PBEsol+D3 gives the (010) surface of Hg2ZnSeTe2 (space group Cm) (6.6 Å film) a VBM depth below vacuum of 5.2 eV.
HSE06 hybrid DFT predicts that the (010) SrCuBiS3 surface (space group P2_1/m) (slab thickness = 5.9 Å) has a VBM depth below vacuum of 4.9 eV.